DFT results

Ba2OTe in P4/nmm, N dopant on an O site (N_O) by r2SCAN+rVV10 with HSE06 band edges => (2+/+) defect level above the top of the valence band 0.56 eV, (2+/+) defect level below the bottom of the conduction band 2.04 eV, (+/0) defect level above the top of the valence band 0.57 eV, (+/0) defect level below the bottom of the conduction band 2.03 eV, (0/-) defect level above the top of the valence band 1.83 eV, (0/-) defect level below the bottom of the conduction band 0.77 eV